First-principles data

According to HSE06 with spin–orbit coupling, hole transport in B3LaO10Sr4 (Cm) has a maximum power factor divided by relaxation time at 300 K of 8.3 ×10¹⁰ W/(m K² s), a maximum power factor divided by relaxation time at 600 K of 8.9 ×10¹⁰ W/(m K² s) and a maximum power factor divided by relaxation time at 900 K of 8.7 ×10¹⁰ W/(m K² s).
According to GGA-PBEsol, Ba2ZnSb2 (Ibam) (carriers: holes, per-atom: 0.1) has a superconducting transition temperature at a doping of 0.1 holes per atom of 0.0 K, an anisotropic T_c at a doping of 0.1 holes per atom of 0.0 K, a λ at 0.1 holes/atom of 0.17 and a logarithmic average phonon frequency ω_log at 0.1 holes per atom of 8.8 meV.
According to r2SCAN meta-GGA, LiSr4Si4N8F (P4nc) (at 300 K) has a lattice contribution to the thermal conductivity along a within one grain of size 100 nm of 2.8 W m-1 K-1, a single-grain lattice thermal conductivity κ_l (b axis, 100 nm grain) of 2.8 W m-1 K-1 and an intragrain lattice thermal conductivity along c for a grain size of 100 nm of 4.9 W m-1 K-1.
At the r2SCAN meta-GGA level, the (0001) surface of Hf2W3Re (R-3m) shows a surface energy γ of 3.5 J/m².